Y2AgTe (space group Cmcm) was studied in DFT (r2SCAN), where its volume equals 27.2 Å³/atom.
Within r2SCAN+rVV10 with dielectric-dependent hybrid r2SCAN band edges, F-43m CdS(110) on P-4m2 AlInP2(100) [zincblende (110)], fit 3 (remark: this method missed its lab check) is found to have a valence band offset ΔE$_{v}$ (positive if lower in AlInP$_{2}$) of -1.13 eV and a conduction band offset ΔE$_{c}$ (positive if lower in AlInP$_{2}$) of -0.90 eV.
Within r2SCAN and r2SCAN+rVV10, AsS5F (space group P1) (remark: signs depend on the cell's orientation) is found to have an electrooptic constant r$_{11}$ of 0.28 pm/V, an electrooptic constant r$_{21}$ of 0.18 pm/V, an electrooptic constant r$_{61}$ of -0.15 pm/V, an electrooptic constant r$_{12}$ of -0.11 pm/V, an electrooptic constant r$_{52}$ of -0.11 pm/V and an electrooptic constant r$_{42}$ of 0.01 pm/V.
Within DFT (r2SCAN), Hg$_{2}$MoO$_{3}$(SeO$_{3}$) (space group Pbcm, No. 57) is found to have an E above hull of 0.0 meV atom⁻¹, an atomisation energy per atom of 3.82 eV per atom, a mass per unit volume of 7.07 g/cm³ and an energy of formation including the spin-orbit interaction of -1.203 eV per atom.
Ba6Te3SeS2 (space group C2/m) was studied in r2SCAN+rVV10, where its ⟨q$_{Bader}$⟩(Ba) equals 1.43 e, its ⟨q$_{Bader}$⟩(Te) equals -1.39 e, its ⟨q$_{Bader}$⟩(Se) equals -1.44 e and its ⟨q$_{Bader}$⟩(S) equals -1.48 e.
Within r2SCAN+rVV10, C$_{10}$H$_{10}$Br$_{2}$O$_{6}$ (space group Cc, No. 9) is found to have a ⟨q$_{Bader}$⟩(C) of 0.58 e, a ⟨q$_{Bader}$⟩(H) of 0.14 e, a ⟨q$_{Bader}$⟩(O) of -1.19 e and a ⟨q$_{Bader}$⟩(Br) of -0.04 e.
La2CuGe (space group P21/m) was studied in DFT (r2SCAN), where its density of states at the Fermi energy equals 0.77 per eV per atom.
Within r2SCAN+rVV10 with HSE06 band edges, cubic GaAs(110) with an orthorhombic ScAlO$_{3}$(100) overlayer is found to have a valence band offset ΔE$_{v}$ (positive if lower in GaAs) of -3.63 eV and a conduction band offset ΔE$_{c}$ (positive if lower in GaAs) of 1.60 eV.
BaSn$_{2}$IF$_{5}$ (space group Pmma, No. 51) was studied in DFT (r2SCAN), where its n(Ba 5p) per atom summed over filled states equals 5.9, its normalized first moment of the occupied Ba 5p projected density of states about the VBM equals -11.63 eV, its n(Sn 5s) per atom summed over filled states equals 1.8, its normalized first moment of the occupied Sn 5s projected density of states about the VBM equals -4.20 eV, its n(Sn 5p) per atom summed over filled states equals 1.0 and its normalized first moment of the occupied Sn 5p projected density of states about the VBM equals -3.99 eV.
Bi$_{2}$MoO$_{6}$ (space group Pbca, No. 61) was studied in DFT (r2SCAN), where its size of the Mo NMR quadrupolar coupling C$_{Q}$ equals 7.92 MHz and its frequency of the uppermost Mo NQR line equals 2.25 MHz.
magnesium boronitride (space group P4/mmm, No. 123) was studied in mBJ (remark: doubtful), where its directionally averaged hole effective mass (harmonic mean) equals 1.010 m_e.
Within HSE06+SOC, n-type conduction in CuSnSbSe$_{3}$ (space group P2$_{1}$/m, No. 11) is found to have a maximum S²σ/τ at 300 K of 23 ×10¹⁰ W/(m K² s), a maximum S²σ/τ at 600 K of 55 ×10¹⁰ W/(m K² s) and a maximum S²σ/τ at 900 K of 83 ×10¹⁰ W/(m K² s).
Pd$_{5}$Se (space group C2/m, No. 12) was studied in DFT (r2SCAN) (remark: has imaginary modes), where its minimum phonon frequency (negative if imaginary) equals -47 1/cm and its maximum phonon wavenumber equals 212 1/cm.
Within DFT (r2SCAN), AgCd$_{2}$InS$_{4}$ (space group Cm, No. 8) is found to have a formation energy from the elements of -0.67 eV per atom.
Within r2SCAN+U+rVV10, CuPuBr$_{6}$ (space group C2/m, No. 12) is found to have an E above hull of 43 meV atom⁻¹, a mass per unit volume of 5.37 g/cm³ and an energy of formation including the spin-orbit interaction of -1.125 eV per atom.
CdClI (space group P2$_{1}$/m, No. 11) (+2.4% uniaxial strain along [001]) was studied in rev-vdW-DF2, where its directionally averaged hole effective mass (harmonic mean) equals 0.680 m_e, its energy difference ΔE with respect to the unstrained lattice equals 1.901 meV atom⁻¹ and its uniaxial normal stress (compression negative) equals 0.809 GPa.
Cs$_{2}$TaSBr$_{5}$ (space group I4mm, No. 107) was studied in DFT-PBEsol, where its lowest ω$_{opt}$(Γ) (< 0 if imaginary) equals 30.30 1/cm, its one-third of the trace of the high-frequency dielectric tensor equals 3.886, its zero-frequency electronic refractive index (directional average) equals 1.971 and its birefringence n$_{∥}$ − n$_{⊥}$ relative to the optic axis equals -0.009.
Ge on Zn's site in chalcopyrite ZnGeP2 (space group I-42d) (in the growth that favours it most) was studied in r2SCAN with HSE06 band edges, where its E$_{form}$ (E$_{F}$ at midgap) equals 1.15 eV.
Ag$_{5}$PO$_{4}$ (space group P31m, No. 157) was studied in r2SCAN+rVV10, where its volume equals 14.2 Å³/atom.
Substitutional Al on the B site ($\mathrm{Al_{B}}$) in cristobalite-like boron orthophosphate was studied in r2SCAN with HSE06 band edges, where its zero-phonon energy for hole capture at a centre of charge -2 equals 7.70 eV, its Franck-Condon shift d$_{FC}$ for capture of a hole by a center of charge -2 equals 1.94 eV, its average phonon energy ⟨ħω⟩ for hole trapping at a defect of charge -2 equals 94 meV, its lower limit on the Huang–Rhys factor for hole capture by a center of charge -2 equals 20.7 and its PL peak position for radiative hole capture by the -2 charge state equals 5.76 eV.
Within r2SCAN+U, ErMg$_{2}$ScO$_{5}$ (space group P$\bar{1}$, No. 2) (no spin) is found to have a mass per unit volume of 5.85 g/cm³.
The O 1s level in Ba$_{2}$BiCoO$_{6}$ (space group I4/mmm, No. 139) was studied in hybrid DFT (HSE06), where its core-electron binding energy (CEBE) measured from the VB top equals 526.59 eV.
2H-WSe2 (space group P63/mmc) (-0.5% uniaxial strain along [11-20]) was studied in r2SCAN+D3(BJ), where its calculated band gap E$_{g}$ equals 1.11 eV. When unstrained WSe2 (layer-type, P63/mmc) is measured, the band gap is 1.2 eV.
Within hybrid DFT (HSE06), C42H18F8O4 (space group P-1) is found to have a calculated minimum direct band gap of 1.66 eV and a calculated fundamental gap including spin–orbit effects of 1.64 eV.